DFT results

B19 WIr | r²SCAN | V_zz(W): -13.7 ×10²¹ V/m² | η_Q(W): 0.45
Y4GaTeSe2 in P2/m | r2SCAN+rVV10 | Fermi-level density of states g(E_F) in the presence of SOC: 0.42 per eV per atom